Calculated properties

With r2SCAN, we obtain for CaZrIr4Si4 in P4/mmm a shear elastic modulus of 108 GPa, an E-modulus of 273 GPa, a negative ratio of transverse to axial strain of 0.26, a D_calc of 10.5 g/cm^3, a bulk modulus of elasticity of 186 GPa and a universal anisotropic index of 0.19.

Calculations on Hf2Se3S3 in Pm with r2SCAN+rVV10 yield a shear elastic modulus of 23.1 GPa, an E-modulus of 58.0 GPa, a negative ratio of transverse to axial strain of 0.25, a D_calc of 6.39 g/cm^3, a bulk modulus of elasticity of 34.5 GPa and a universal anisotropic index of 3.1.

Calculations on SmCu4P2 in P42/mnm with r2SCAN yield a shear elastic modulus of 58 GPa and an E-modulus of 151 GPa.

Calculations on Ti2WC3 in C2/m with r2SCAN yield a shear elastic modulus of 220 GPa, an E-modulus of 533 GPa, a negative ratio of transverse to axial strain of 0.21, a D_calc of 8.62 g/cm^3, a bulk modulus of elasticity of 306 GPa and a universal anisotropic index of 0.09.

With r2SCAN, we obtain for CdSbS2Cl in Pnma a shear elastic modulus of 17.8 GPa, an E-modulus of 45.9 GPa, a negative ratio of transverse to axial strain of 0.29, a D_calc of 4.63 g/cm^3, a bulk modulus of elasticity of 34.5 GPa and a universal anisotropic index of 0.50.

With r2SCAN, we obtain for CuV2O6 in P-1 a shear elastic modulus of 30 GPa and an E-modulus of 72 GPa.

With r2SCAN+rVV10, we obtain for Ge3Te4 in R-3m a shear elastic modulus of 8 GPa and an E-modulus of 24 GPa.

Calculations on MoFe2Ni in P4/mmm with r2SCAN yield a shear elastic modulus of 83.6 GPa, an E-modulus of 220 GPa, a negative ratio of transverse to axial strain of 0.32, a D_calc of 9.25 g/cm^3, a bulk modulus of elasticity of 196 GPa and a universal anisotropic index of 5.6.

With r2SCAN, we obtain for Pt2CuZn in Cmmm a shear elastic modulus of 67.0 GPa, an E-modulus of 181 GPa, a negative ratio of transverse to axial strain of 0.35, a D_calc of 15.6 g/cm^3, a bulk modulus of elasticity of 205 GPa and a universal anisotropic index of 1.6.

With r2SCAN, we obtain for Mn6SiB2 in Immm a shear elastic modulus of 119 GPa and an E-modulus of 280 GPa.

With r2SCAN, we obtain for CaLaGe2 in Amm2 a shear elastic modulus of 39.6 GPa, an E-modulus of 97.4 GPa, a negative ratio of transverse to axial strain of 0.23, a D_calc of 5.21 g/cm^3, a bulk modulus of elasticity of 59.8 GPa and a universal anisotropic index of 0.27.

Calculations on ZrFe5Al7 in Imm2 with r2SCAN yield a shear elastic modulus of 91.1 GPa, an E-modulus of 221 GPa, a negative ratio of transverse to axial strain of 0.21, a D_calc of 5.10 g/cm^3, a bulk modulus of elasticity of 128 GPa and a universal anisotropic index of 0.41.

With r2SCAN, we obtain for KNO2 in P21/c a shear elastic modulus of 5.9 GPa, an E-modulus of 15.5 GPa, a negative ratio of transverse to axial strain of 0.32, a D_calc of 2.01 g/cm^3, a bulk modulus of elasticity of 11.1 GPa and a universal anisotropic index of 4.8. In the lab, KNO2 (phase not stated) shows a density of 1.915 g/cm³ (specific gravity).

Calculations on Sn5AsP4 in Immm with r2SCAN yield a shear elastic modulus of 47.7 GPa, an E-modulus of 119 GPa, a negative ratio of transverse to axial strain of 0.25, a D_calc of 6.02 g/cm^3, a bulk modulus of elasticity of 79.6 GPa and a universal anisotropic index of 0.38.

With r2SCAN, we obtain for Sc3Hf4TaN8 in R-3m a shear elastic modulus of 183 GPa, an E-modulus of 445 GPa, a negative ratio of transverse to axial strain of 0.22, a D_calc of 10.5 g/cm^3, a bulk modulus of elasticity of 262 GPa and a universal anisotropic index of 0.11.

With r2SCAN, we obtain for BaNiRuAs2 in I-4m2 a shear elastic modulus of 33.3 GPa, an E-modulus of 86.8 GPa, a negative ratio of transverse to axial strain of 0.30, a D_calc of 7.17 g/cm^3, a bulk modulus of elasticity of 72.8 GPa and a universal anisotropic index of 0.61.